First-principles data

Ba$_3$O$_2$Br (space group No. 11) by r²SCAN -> volume of the conventional unit cell (Z = 2) 407.8 Å³
CaZn$_3$O$_4$ (space group No. 38) by rigid-ion Morse (force field) -> volume of the conventional unit cell (16 atoms) 220.0 Å³
MnAu (space group No. 221) by PET-OMat-S (machine-learned potential) -> unit cell volume 33.13 Å³, number of formula units Z 1, volume per atom 16.57 Å³
ZrBrCl$_2$ (space group No. 63) by optB86b-vdW -> cell volume V (16 atoms) 443.2 Å³, volume per atom 27.70 Å³
PbCu2GeS4 (space group P3121) by HSE -> unit cell volume 506.9 Å³, number of atoms in the cell 24, volume per atom 21.12 Å³
B2 TiRu (space group No. 221) by r²SCAN -> volume of the unit cell (Z = 1) 28.84 Å³
Cu3HgC (space group Pm-3m) by GGA-PBE -> unit cell volume (5 atoms) 64.42 Å³, volume per atom 12.88 Å³
YPd2Zn5 (space group C2/m) by GGA-PBEsol -> volume of the unit cell (Z = 2) 265.2 Å³, volume per atom 16.58 Å³
MnCoPtAu$_6$ (space group No. 8) by r²SCAN -> conventional cell volume 296.0 Å³, number of atoms in the cell 18
D022 VAl3 (space group I4/mmm) by r²SCAN -> cell volume V 115.3 Å³, number of formula units Z 2, volume per atom 14.41 Å³
dimorphite (As$_4$S$_3$) (space group No. 62) by rev-vdW-DF2 -> volume of the unit cell (Z = 4) 718.8 Å³
ZrSnS$_3$Se (space group No. 156) by r2SCAN+D3(BJ) -> unit cell volume 141.8 Å³, number of atoms in the cell 6
HgS (space group No. 156) by r2SCAN+SOC -> volume of the unit cell 412.2 Å³, number of formula units Z 8
Tl$_3$Au$_2$Br$_7$ (space group No. 139) by r2SCAN+rVV10 -> conventional cell volume (24 atoms) 739.4 Å³, volume per atom 30.81 Å³
AgZr (space group P-3m1) by PET-OMat-S (machine-learned potential) -> cell volume V 82.95 Å³, number of formula units Z 2
CaAg$_2$GeO$_4$ (space group No. 23) by SevenNet-0 (machine-learned potential) -> unit cell volume (16 atoms) 233.4 Å³